Simulation summary

| formula | symmetry | theory | result |
|---|---|---|---|
| Nb<sub>2</sub>TiSiC<sub>4</sub> | P3m1 | hybrid DFT (HSE06) | frequency of the lowest Γ-point optical mode (negative values denote imaginary frequencies) 85.12 cm-1 |
| V<sub>8</sub>GaC<sub>4</sub> | C2/m | r2SCAN+rVV10 | K<sub>0</sub> 221 GPa |